Calculated properties

HSE06 predicts that KLiS (P63/mmc, no. 194) has a cell volume (Z = 2) of 136.8 Å³.

PET-OMat-S (machine-learned potential) gives Cr4AlSnC2 (P-6m2) a conventional cell volume of 96.24 Å³ and a number of formula units Z of 1.

r²SCAN predicts that Ca3SnSe4 (Pm-3m, no. 221) has a unit cell volume (8 atoms) of 212.3 Å³ and a volume per atom of 26.54 Å³.

r²SCAN gives CaNi2H6 (P6/mmm) a unit cell volume (Z = 1) of 71.28 Å³.

r²SCAN gives Cs3LiTi7O16 (P1, no. 1) a unit-cell volume of 387.2 Å³, a number of atoms in the cell of 27 and a volume per atom of 14.34 Å³.

r²SCAN gives Ba2NdCu3O6 (P4/mmm) a cell volume V of 180.5 Å³ and a number of atoms in the cell of 12.

r²SCAN predicts that Ti4C3N (Pm-3m, no. 221) has a unit cell volume of 79.60 Å³, a number of formula units Z of 1 and a volume per atom of 9.950 Å³.

PBEsol gives Na8Tl2Cl7FBr2 (Pm, no. 6) a volume of the unit cell (Z = 1) of 469.3 Å³.

GFN1-xTB (tight binding) gives InAl2P2As (P3m1, no. 156) a unit cell volume of 137.6 Å³ and a number of atoms in the cell of 6.

PET-MAD-S 1.6 (machine-learned potential) gives Tl2TaSBr5 (I4mm, no. 107) a unit-cell volume (18 atoms) of 557.3 Å³.

PBEsol gives ordered Ba0.25Ca0.75Te (P4/mmm, no. 123) a conventional cell volume (8 atoms) of 274.3 Å³.

rev-vdW-DF2 gives lanthanum monochloride (LaCl) (R-3m, no. 166) a volume of the unit cell (hexagonal axes) of 385.4 Å³ and a number of atoms in the cell of 12.

PBE gives Cd2InO (Cmcm, no. 63) a unit cell volume of 320.3 Å³ and a number of atoms in the cell of 16.

r²SCAN gives RbAu2F8 (P-1) a unit-cell volume (11 atoms) of 174.5 Å³ and a volume per atom of 15.86 Å³.

LAK predicts that gray tin (tin) has a unit cell volume of 304.3 Å³ and a number of atoms in the cell of 8.

r²SCAN predicts that Li2AgPS4 (I-42m, no. 121) has a volume of the conventional unit cell (Z = 2) of 318.2 Å³.